Simulation summary

r2SCAN+U gives caesium superoxide in Fmmm a volume of the conventional unit cell (12 atoms) of 288.1 Å³.

r²SCAN predicts that Sn5GeSi3C in Cm has a volume of the conventional unit cell (20 atoms) of 498.3 Å³.

SevenNet-l3i5 (machine-learned potential) predicts that BAl3AsSb3 in R3m has a volume of the conventional unit cell (hexagonal axes) of 616.0 Å³ and a number of formula units Z of 3.

GGA-PBE predicts that Ga2InAs2Sb in I-4m2 has a volume of the conventional unit cell of 332.8 Å³ and a number of formula units Z of 2.

GGA-PBE predicts that hexagonal diamond elemental silicon has a volume of the conventional unit cell (4 atoms) of 81.71 Å³.

GGA-PBEsol predicts that Ge5SiN8 in F-43m has a volume of the conventional unit cell (56 atoms) of 541.6 Å³ and a volume per atom of 9.671 Å³.

r²SCAN gives LaMnSbO6 in P312 a volume of the conventional unit cell (9 atoms) of 118.8 Å³.

r²SCAN predicts that ZrTaSi in I4/mmm has a volume of the conventional unit cell of 217.8 Å³ and a number of atoms in the cell of 12.